DFT results

| Compound | Symmetry | Method | Result |
|---|---|---|---|
| IrBiCaO₆ | P-31c | r2SCAN meta-GGA | states at Fermi level with spin-orbit coupling 0.30 per eV per atom |
| Sc3Ir2Pt | P4/mmm | r2SCAN meta-GGA | states at Fermi level with spin-orbit coupling 0.36 per eV per atom; cohesive energy with spin-orbit coupling 6.15 eV/atom |
| Au₄Pd₃Zr₂ | C2/m | r2SCAN meta-GGA | states at Fermi level with spin-orbit coupling 0.34 per eV per atom |
| Al₂CuPt₄Y | R-3m | r2SCAN meta-GGA | states at Fermi level with spin-orbit coupling 0.38 per eV per atom; cohesive energy with spin-orbit coupling 5.39 eV/atom |
| InPt₂Pu₂ | P4/mbm | r2SCAN meta-GGA | states at Fermi level with spin-orbit coupling 1.67 per eV per atom |
| WTa₅ | Cmmm | r2SCAN meta-GGA | states at Fermi level with spin-orbit coupling 1.10 per eV per atom; cohesive energy with spin-orbit coupling 7.56 eV/atom |
| Au2PdGa | P4/mmm | r2SCAN meta-GGA | states at Fermi level with spin-orbit coupling 0.52 per eV per atom |
| Au₃La₂Si | Fmmm | r2SCAN meta-GGA | states at Fermi level with spin-orbit coupling 0.57 per eV per atom |
| Ba₂C₂I | P-1 | r²SCAN+rVV10 | states at Fermi level with spin-orbit coupling 0.30 per eV per atom |
| Nb6PdPt | I4/mmm | r2SCAN meta-GGA | states at Fermi level with spin-orbit coupling 0.98 per eV per atom |
| ScMgAuAl | F-43m | r2SCAN meta-GGA | states at Fermi level with spin-orbit coupling 0.32 per eV per atom |
| Ti₄Sb₂AsP | P-3m1 | r2SCAN meta-GGA | states at Fermi level with spin-orbit coupling 0.36 per eV per atom |
| Ga₂Ta₅Sb | Fmmm | r2SCAN meta-GGA | states at Fermi level with spin-orbit coupling 0.45 per eV per atom |
| Hf₂ScP₂ | P4/mbm | r2SCAN meta-GGA | states at Fermi level with spin-orbit coupling 0.41 per eV per atom; cohesive energy with spin-orbit coupling 5.79 eV/atom |
| Sn₃In₅Ba₂ | Ibam | r2SCAN meta-GGA | states at Fermi level with spin-orbit coupling 0.35 per eV per atom |
| MgZr2Ir5B2 | P4/mbm | r2SCAN meta-GGA | states at Fermi level with spin-orbit coupling 0.25 per eV per atom; cohesive energy with spin-orbit coupling 6.52 eV/atom |
| Hf₂ULi₂Se₆ | C2/m | r2SCAN meta-GGA | states at Fermi level with spin-orbit coupling 0.31 per eV per atom |
| SnGaIrCa | Amm2 | r2SCAN meta-GGA | states at Fermi level with spin-orbit coupling 0.38 per eV per atom |
| In₃Pt₂La | P6/mmm | r2SCAN meta-GGA | states at Fermi level with spin-orbit coupling 0.44 per eV per atom |
| BiPd₂BaAs | P2₁/m | r2SCAN meta-GGA | states at Fermi level with spin-orbit coupling 0.49 per eV per atom |
| PtPd₉V₂ | P4/mmm | r2SCAN meta-GGA | states at Fermi level with spin-orbit coupling 0.91 per eV per atom |
| Cu₂Ir₄B₃ | Amm2 | r2SCAN meta-GGA | states at Fermi level with spin-orbit coupling 0.30 per eV per atom; cohesive energy with spin-orbit coupling 5.96 eV/atom |
| GaPt₄La₂Sb₃ | P-4m2 | r2SCAN meta-GGA | states at Fermi level with spin-orbit coupling 0.38 per eV per atom |
| PtRuZrMg | F-43m | r2SCAN meta-GGA | states at Fermi level with spin-orbit coupling 0.13 per eV per atom; cohesive energy with spin-orbit coupling 5.39 eV/atom |